At the r2SCAN+rVV10 and r2SCAN level, Cu(C4H4N2)(SCN) in P21, No. 4 shows an elastic constant C46 of -2.9 GPa.
According to r2SCAN+U, SrLaFeRuO6 in Pc has a spacing between the uppermost valence band and the next one of like spin of 0.00 eV.